DFT results

HSE06 hybrid DFT run on GaIn3As4 (P2/m, monoclinic), at 3 GPa finished: volume = 21.4 Å³ per atom
r2SCAN meta-GGA run on BaNiN (P4/mmm, tetragonal) finished: shear modulus = 41.0 GPa, Young's modulus = 106 GPa, Poisson ratio = 0.29, density = 5.97 g/cm³, hydrostatic bulk modulus = 77.3 GPa, universal anisotropy index = 4.7
r2SCAN meta-GGA run on Ti5NbSn2 (P-4m2, tetragonal) finished: magnetisation = 0.36 T, spin polarisation at Fermi level = 31 %
HSE06 hybrid DFT run on CaLa2Cu2O7 (I4/mmm, tetragonal) finished: electronic permittivity = 8.04, refractive index = 2.83, birefringence = 0.110, reflectance below the gap = 0.229, electronic polarisability = 24.6 Å³ per formula unit
r2SCAN+rVV10 run on Ba2YAlS5 (Cmc2_1, orthorhombic) (remark: without LO-TO splitting) finished: highest zone-center phonon = 503 cm⁻¹
r2SCAN meta-GGA run on Ti5TaSn2 (I4/mmm, tetragonal) finished: interband ε2 (3 eV) = 17, interband ε2 (5 eV) = 12
DFT (PBEsol) run on Bi2ScO4F (C2/m, monoclinic), on the lattice of Bi2TlO4F finished: lowest optical phonon at the zone centre (negative if imaginary) = -43.15 cm⁻¹, mean electronic relative permittivity = 6.077, long-wavelength refractive index (mean over directions) = 2.465
DFT (PBEsol) run on BaSrZr2As4 (P-6m2, hexagonal), 1 + 1 superlattice finished: formation energy = -1.15 eV per atom
r2SCAN meta-GGA run on Mg7Si8O22(O2) (C2/m, monoclinic) (remark: without LO-TO splitting) finished: highest zone-center phonon = 1146 cm⁻¹
HSE06 hybrid DFT run on Ga0.65Sc0.35TaO4 (P2/c, monoclinic), random solid solution finished: calculated band gap with spin-orbit coupling = 5.20 eV, calculated least direct gap = 5.50 eV, calculated gap bowing = 1.04 eV
r2SCAN meta-GGA run on YTi2Ru3 (P4/mmm, tetragonal) finished: resistivity times mean free path along worst axis = 16.2 ×10⁻¹⁶ Ω m²
r2SCAN meta-GGA run on molybdenite (MoS2) (P6_3/mmc, hexagonal), H–H defect pair (H(i)–H(i)) finished: binding energy (positive if they attract) (H_i(0) + H_i(0) → H_i–H_i(0)) = 2.17 eV
DFT (PBEsol) run on Ti3MoRu3Co (P4mm), +3% biaxial strain in the (100) plane, other dimensions held finished: calculated band gap = 0.00 eV
r2SCAN meta-GGA run on Ag5Au2Zn12 (C2/m, monoclinic) finished: calculated band gap = 0.00 eV
r2SCAN meta-GGA run on infinite-layer LaNiO2 finished: density of states within about 0.2 eV of the Fermi level = 0.125 states/eV per atom, spin polarisation near the Fermi level = 59.88 %, largest spin moment on one atom = 0.924 μB
r2SCAN meta-GGA run on Na3POS3 (Cmc2_1, orthorhombic) finished: highest polar longitudinal frequency = 1058 cm-1